Calculated properties

calcite-type ScBO3, Eu substitutional on Sc | r2SCAN with HSE06 band edges | 0–0 transition energy for hole capture starting from charge state -1: 4.27 eV | reorganization energy for hole capture by the q = -1 defect: 0.77 eV | average phonon energy ⟨ħω⟩ for hole trapping at a defect of charge -1: 80 meV | HR factor S, lower limit (h⁺ capture, charge state -1): 9.6 | classical activation barrier to radiationless hole capture at a centre of charge -1: 3.98 eV | vertical emission energy for radiative hole capture by the -1 state: 3.50 eV
SrZr4(PO4)6 (space group R-3, #148), Sr on the Zr site, 6c (0, 0, 0.15) | r2SCAN with HSE06 band edges (remark: further charges may be stable) | unpaired-electron count n_unp at a net charge of -1: 1 | unpaired-electron count n_unp at a net charge of -2: 0.00
KNa2AuO2 (space group C2/c) | DFT (r2SCAN) | magnetic moment: 0.00 μB/atom
Zr4CoNiAs2 (space group Pm, #6) | DFT (r2SCAN) | C44: 104 GPa | C55: 76.7 GPa | C66: 94.8 GPa | C15: -10.9 GPa | C25: 6.0 GPa | C35: -11.7 GPa
PdAsS (space group P213), Pd 3d5/2 core level | hybrid DFT (HSE06) | BE relative to E_F: 334.37 eV
Na2CaNpSe4 (space group P2/m) | r2SCAN+rVV10 | cohesive energy of the solid: 4.27 eV atom⁻¹ | crystal density: 5.16 g cm⁻³ | formation energy per atom including spin-orbit coupling: -1.741 eV atom⁻¹
Cu2ZrIn (space group P63/mmc) | DFT (r2SCAN) | mean ε2 over 800–2500 nm (interband only, no Drude term): 19
KLiAgBr3 (space group P2_1/m, #11) | r2SCAN+rVV10 | electron m* (∥ b): 0.38 m_0 | electron effective mass at 3° from the normal to the bc plane: 0.48 m_0 | electron effective mass along a direction 3° from [001]: 0.50 m_0
Zr2IrNi3 (space group R-3m, #166) | hybrid DFT (HSE06) | lowest Γ-point phonon frequency excluding acoustic modes (imaginary reported as negative): 50.33 1/cm
AsPS3 (space group Ima2, #46) | r2SCAN and r2SCAN+rVV10 (remark: signs depend on the cell's orientation) | r33^el: 7.25 pm/V | r42^el: -0.68 pm/V | r51^el: -0.37 pm/V | r23^el: -0.64 pm/V | r13^el: -0.23 pm/V
CsRe3Se4Br2 (space group P21/c) | r2SCAN+rVV10 shifted to the HSE06 gap | refractive index along the b axis at 589 nm: 2.90 | refractive index at 589 nm nearly normal to the ab plane: 2.95 | RI at 589 nm (vibration direction 8° from a): 3.21
ordered Cd0.5Hg0.5S (space group Pna2_1, #33) | PET-MAD-S 1.6 (machine-learned potential) | volume: 25.8 A^3/atom
Cr (100)/ZrSe3 (001) interface | r2SCAN+rVV10 | shortest interatomic distance across the interface: 2.40 Å | potential step due to the interface dipole: -1.14 eV
AgIBr5 (space group P-1, #2) | r2SCAN+rVV10 | bare plasma frequency ω_pl: 0.46 eV | Fermi velocity v_F (rms): 1.61 ×10⁵ m/s | resistivity–mean free path product (ρλ): 420 ×10⁻¹⁶ Ω m² | minimum unscreened plasma frequency: 0.13 eV | ω_p,max: 0.76 eV | resistivity–mean free path product along the best axis: 159 ×10⁻¹⁶ Ω m²
RbBe2(BO3)F2 (space group R-3c, #167), electrons as charge carriers | r2SCAN with spin–orbit coupling | peak relaxation-time-normalized power factor at 600 K with S at least 100 μV K⁻¹ in absolute value: 9.5 ×10¹⁰ W/(m K² s)
ThMn2GeSi (space group I4mm, #107) | DFT (r2SCAN) | largest atom-resolved magnetic moment: 3.46 μ_B | volume magnetization μ_0M: 0.00 T | abs((N_↑ − N_↓)/(N_↑ + N_↓)) at E_F: 0.00 % | energy advantage of parallel spin alignment over the best alternative arrangement: -110 meV per magnetic atom